Calculated properties

1. La₃CuSiSe₇ (P6₃): r2SCAN calculated density 5.72 g cm⁻³, formation energy ΔE_cp relative to the most competing phases -58 meV atom⁻¹, cohesive energy 4.87 eV atom⁻¹; vs observed: density 5.836 g/cm³ (hexagonal, calculated from X-ray cell)